Simulation summary

compound	symmetry	theory	result
GaIn$_{2}$Se$_{8}$Tl$_{5}$	P$\bar{4}$2m	r²SCAN+rVV10	n(Ga 4s) per atom summed over filled states 1.0; centroid of the occupied Ga 4s PDOS (E$_{VBM}$ = 0) -7.03 eV; n(Ga 4p) per atom summed over filled states 1.7; n(Se 4p) per atom summed over filled states 4.5; centroid of the occupied Se 4p PDOS (E$_{VBM}$ = 0) -2.44 eV
BTe$_{5}$Y$_{6}$	C2/m	r²SCAN+rVV10	n(Y 4d) per atom summed over filled states 2.1; centre of gravity of the occupied Y 4d states with respect to the Fermi energy -3.07 eV; n(B 2p) per atom summed over filled states 2.7; centre of gravity of the occupied B 2p states with respect to the Fermi energy -1.65 eV; n(Te 5s) per atom summed over filled states 1.6; centre of gravity of the occupied Te 5s states with respect to the Fermi energy -12.52 eV
CRu$_{3}$Zr	Pm$\bar{3}$m	DFT-r2SCAN	n(Zr 4d) per atom summed over filled states 2.7; centre of gravity of the occupied Zr 4d states with respect to the Fermi energy -2.98 eV; n(Ru 4d) per atom summed over filled states 7.1; centre of gravity of the occupied Ru 4d states with respect to the Fermi energy -2.93 eV; n(C 2p) per atom summed over filled states 3.1; centre of gravity of the occupied C 2p states with respect to the Fermi energy -6.01 eV
Br$_{9}$Cs$_{3}$Cu$_{2}$Sn	P$\bar{3}$m1	r²SCAN+rVV10	n(Cs 5p) per atom summed over filled states 6.0; centre of gravity of the occupied Cs 5p states with respect to the Fermi energy -7.68 eV; n(Cu 3d) per atom summed over filled states 9.7; centre of gravity of the occupied Cu 3d states with respect to the Fermi energy -1.71 eV; n(Sn 5s) per atom summed over filled states 1.5; centre of gravity of the occupied Sn 5s states with respect to the Fermi energy -6.77 eV
C$_{12}$H$_{24}$Ba$_{2}$Cl$_{2}$N$_{4}$NiO$_{18}$	P$\bar{1}$	r²SCAN+U+rVV10	n(Cl 3p) per atom summed over filled states 5.7; centroid of the occupied Cl 3p PDOS (E$_{VBM}$ = 0) -1.18 eV
C$_{9}$H$_{14}$N$_{3}$O$_{10}$S$_{3}$Tb	P$\bar{1}$	r²SCAN+rVV10	n(C 2p) per atom summed over filled states 2.2; centroid of the occupied C 2p PDOS (E$_{VBM}$ = 0) -5.41 eV; n(O 2p) per atom summed over filled states 4.8; centroid of the occupied O 2p PDOS (E$_{VBM}$ = 0) -3.63 eV; n(S 3p) per atom summed over filled states 3.8; centroid of the occupied S 3p PDOS (E$_{VBM}$ = 0) -2.38 eV
Cu2Mn2O7	C2/c	r²SCAN+U	n(Cu 3d) per atom summed over filled states 9.2; centroid of the occupied Cu 3d PDOS (E$_{VBM}$ = 0) -3.38 eV; n(Mn 3d) per atom summed over filled states 4.8; centroid of the occupied Mn 3d PDOS (E$_{VBM}$ = 0) -4.32 eV; n(O 2p) per atom summed over filled states 4.9; centroid of the occupied O 2p PDOS (E$_{VBM}$ = 0) -3.40 eV
alpha-sodium hydroxide	Cmcm	r²SCAN+rVV10	n(O 2p) per atom summed over filled states 5.2; centroid of the occupied O 2p PDOS (E$_{VBM}$ = 0) -1.66 eV; n(H 1s) per atom summed over filled states 0.3; centroid of the occupied H 1s PDOS (E$_{VBM}$ = 0) -4.71 eV
AlDyGe	Cmcm	DFT-r2SCAN	n(Ge 4p) per atom summed over filled states 3.0; centre of gravity of the occupied Ge 4p states with respect to the Fermi energy -2.97 eV
AcO$_{2}$PPu	Cmcm	DFT-r2SCAN	n(Pu 5f) per atom summed over filled states 5.0; centroid of the occupied Pu 5f PDOS (E$_{VBM}$ = 0) -1.25 eV; n(P 3p) per atom summed over filled states 3.6; centroid of the occupied P 3p PDOS (E$_{VBM}$ = 0) -1.74 eV; n(O 2p) per atom summed over filled states 4.6; centroid of the occupied O 2p PDOS (E$_{VBM}$ = 0) -3.74 eV
LaTa2O5N	P1	DFT-r2SCAN	n(La 5d) per atom summed over filled states 1.1; centroid of the occupied La 5d PDOS (E$_{VBM}$ = 0) -3.66 eV; n(La 4f) per atom summed over filled states 0.2; centroid of the occupied La 4f PDOS (E$_{VBM}$ = 0) -2.57 eV; n(Ta 5d) per atom summed over filled states 2.4; centroid of the occupied Ta 5d PDOS (E$_{VBM}$ = 0) -4.22 eV
BaIr$_{2}$Sr	Amm2	DFT-r2SCAN	n(Ba 5p) per atom summed over filled states 6.0; centre of gravity of the occupied Ba 5p states with respect to the Fermi energy -13.50 eV; n(Ir 5d) per atom summed over filled states 8.3; centre of gravity of the occupied Ir 5d states with respect to the Fermi energy -2.47 eV
Zr2Pt2Al	P4/mbm	DFT-r2SCAN	n(Zr 4d) per atom summed over filled states 3.0; centre of gravity of the occupied Zr 4d states with respect to the Fermi energy -2.86 eV; n(Pt 5d) per atom summed over filled states 8.9; centre of gravity of the occupied Pt 5d states with respect to the Fermi energy -4.08 eV; n(Al 3p) per atom summed over filled states 2.4; centre of gravity of the occupied Al 3p states with respect to the Fermi energy -2.85 eV
C$_{10}$Cl$_{6}$S$_{2}$	Pc	r²SCAN+rVV10	n(C 2p) per atom summed over filled states 2.8; n(S 3p) per atom summed over filled states 3.9; centroid of the occupied S 3p PDOS (E$_{VBM}$ = 0) -4.42 eV; n(Cl 3p) per atom summed over filled states 5.0; centroid of the occupied Cl 3p PDOS (E$_{VBM}$ = 0) -4.26 eV
Ba4AgIn2	I4/mmm	DFT-r2SCAN	n(Ba 5p) per atom summed over filled states 6.0; centre of gravity of the occupied Ba 5p states with respect to the Fermi energy -14.29 eV; n(Ag 4d) per atom summed over filled states 9.9; centre of gravity of the occupied Ag 4d states with respect to the Fermi energy -4.60 eV; n(In 5s) per atom summed over filled states 1.7; centre of gravity of the occupied In 5s states with respect to the Fermi energy -4.96 eV
Br$_{6}$In$_{2}$NaNp	R3	r²SCAN+U	n(Br 4p) per atom summed over filled states 5.4; centroid of the occupied Br 4p PDOS (E$_{VBM}$ = 0) -2.46 eV